Simulation summary

Within r2SCAN+U, NaFeF4 (Cmcm, No. 63) is found to have a volume of the conventional unit cell of 373.2 Å³, a number of atoms in the cell of 24 and a volume per atom of 15.55 Å³.
Within PET-OMat-S (machine-learned potential), TiP-type ZrAs (P63/mmc) is found to have a volume of the conventional unit cell (8 atoms) of 165.0 Å³.